With DD-RSH-CAM, we obtain for sulfur on the gallium site in monoclinic Ga₂S₃ (Cc) (at (0, 0.07, 0), Wyckoff 4a) an E(+3/+2) - E_VBM of 0.43 eV, an E_CBM - E(+3/+2) of 3.09 eV, an E(0/-1) - E_VBM of 1.33 eV, an E_CBM - E(0/-1) of 2.20 eV, an E(-1/-3) - E_VBM of 2.45 eV and an E_CBM - E(-1/-3) of 1.08 eV.

Calculations on triclinic SrAs₂Se₄ (P1) with DFT (r2SCAN) yield an atomic volume of 30 Å^3/atom.

With hybrid DFT (HSE06), we obtain for oxygen-site carbon in Wadsley–Roth Nb₉O₂₁(PO₄) (I4̄) (Wyckoff position 8g (0.05, 0.12, -0.0)) (remark: By its imaginary polar vibration the perfect crystal would distort at 0 K, and these numbers are for the undistorted form) an E(+4/+1) - E_VBM of 3.10 eV and an E_CBM - E(+4/+1) of 0.59 eV.

Calculations on the monoclinic K₃Ta₂S₁₁(001) surface (C2/c) (S (out of KS₂) termination above KS (out of KS₂) and K, from the bulk band edges) with hybrid DFT (HSE06) yield a conduction band minimum below the vacuum level of 2.6 eV.

Calculations on the hexagonal Sc₄GaGeC₂(112̄0) surface (P6̄m2) (8.2 Å thick film) with BEEF-vdW (remark: doubtful) yield a D(E) averaged from about 0.2 eV below to about 0.2 eV above EF of 0.387 states/eV per atom.

Calculations on tetragonal NaZn₂GaO₄ (I4̄2m) with PBEsol+U yield a CBM effective mass of 0.25 m_e.

Calculations on monoclinic CoIrPt₂Cu₂ (C2/m) with DFT-PBEsol yield a D(E) averaged from about 0.2 eV below to about 0.2 eV above EF of 1.063 states/eV per atom, a DOS spin polarization near EF of -46.35 % and a maximum local spin moment of 1.844 Bohr magnetons.

Calculations on hexagonal Zr₆Ge₂B (P6̄2m) with DFT (r2SCAN) yield an elastic stiffness C11 of 238 GPa, an elastic stiffness C12 of 77.3 GPa, an elastic stiffness C13 of 81.3 GPa, an elastic stiffness C33 of 218 GPa and an elastic stiffness C44 of 91.9 GPa.

With hybrid DFT (HSE06), we obtain for monoclinic CuZn(SeO₃)₂ (P2₁/c) a calculated lowest direct bandgap of 3.43 eV.

With r²SCAN+rVV10, we obtain for tetragonal Cs₂PbCl₂F₂ (I4/mmm) a Vzz at the Cs nucleus of 1.31 ×10²¹ V/m², an asymmetry parameter η of the Cs EFG tensor of 0.00, a Cs NQCC (absolute value) of 0.108 MHz, a frequency of the uppermost Cs NQR line of 0.023 MHz, a Vzz at the Pb nucleus of -7.26 ×10²¹ V/m² and an asymmetry parameter η of the Pb EFG tensor of 0.00.

With r²SCAN+rVV10, we obtain for rhombohedral Sn₂BiSbSe₅ (R3m) an atomic volume of 28 Å^3/atom.

With r²SCAN shifted to the HSE06 gap, we obtain for orthorhombic Ag₂ScF₅ (Pnma) a refractive index at 589 nm for light polarized along a of 1.70, an index of refraction for b-polarized light (589 nm) of 1.70 and a refractive index nc at 589 nm of 1.71.

With DFT (r2SCAN), we obtain for orthorhombic Ra₂La₄CuPtO₁₀ (Cmmm) an electron effective mass along [010] of 13 m_e.

With DFT (r2SCAN), we obtain for orthorhombic Ti₅CrRu₆ (Immm) a mean atoms-in-molecules (AIM) charge on Ti of 1.45 e, a mean atoms-in-molecules (AIM) charge on Cr of 0.76 e and a mean atoms-in-molecules (AIM) charge on Ru of -1.34 e.

With DFT (r2SCAN), we obtain for the (001) surface of YMnGe (Pnma) (ending in half a plane of Mn over half a plane of Mn and Ge) a work function φ of 3.7 eV.

Calculations on calcium on the zirconium site in monoclinic Ca₂Zr₃O₈ (C2/m) (2a position (0, 0, 0), optimal growth conditions for forming this defect) with r²SCAN with HSE06 band edges (remark: further charges may be stable) yield a ΔEf(q = 0) with the Fermi energy at the VBM of 3.94 eV, a ΔEf(q = -1) with the Fermi energy at the VBM of 4.92 eV and a ΔEf(q = -2) with the Fermi energy at the VBM of 6.32 eV.

With HSE06 with spin–orbit coupling, we obtain for hole transport in monoclinic MgSnAsP (Cc) a max. power factor/τ (Seebeck magnitude ≥ 100 μV/K, T = 300 K) of 8.4 ×10¹⁰ W/(m K² s).

With DFT (r2SCAN), we obtain for tetragonal Ca₂VO₄ (I4/mmm) (same cell size and shape as Sr₂VO₄) a lowest zone-centre optic mode frequency (negative when imaginary) of 70.28 1/cm.

With DFT (r2SCAN), we obtain for orthorhombic ScTi₂N₃ (Immm) an rms displacement u_rms of Sc along [100] at T = 298 K of 0.051 Å, a b-axis RMS displacement of Sc at 298 K of 0.049 Å, an rms thermal displacement of Sc atoms parallel to c at 298 K of 0.054 Å, an rms displacement u_rms of Ti along [100] at T = 298 K of 0.058 Å, a b-axis RMS displacement of Ti at 298 K of 0.062 Å and an rms thermal displacement of Ti atoms parallel to c at 298 K of 0.055 Å.

With DFT-PBEsol, we obtain for cubic TiCu₂Zn (Fm3̄m) a resistivity ρ at 300 K of 18 micro-ohm cm.

With DFT (r2SCAN), we obtain for trigonal RbBa₃V₂ReO₁₂ (P3̄m1) a dominant facet family's share of the equilibrium crystal shape (ECS) area of 55 % and an elongation of the equilibrium crystal habit of 1.

Calculations on Nb10Ge6B (P-31m) with DFT (r2SCAN) yield a Vzz at the Ge nucleus of 9.01 ×10²¹ V/m², an asymmetry parameter η of the Ge EFG tensor of 0.87, a Ge NQCC (absolute value) of 42.7 MHz, a frequency of the uppermost Ge NQR line of 6.66 MHz, a Vzz at the B nucleus of -0.32 ×10²¹ V/m² and an asymmetry parameter η of the B EFG tensor of 0.00.

With DFT (r2SCAN), we obtain for cubic langbeinite Rb₂Cd₂(SO₄)₃ a ΔHf of -1.7 eV/atom.

With hybrid DFT (HSE06), we obtain for the orthorhombic BiF₃(001) surface (Cmcm) (10.9 Å thick film) a conduction band minimum below the vacuum level of 3.1 eV.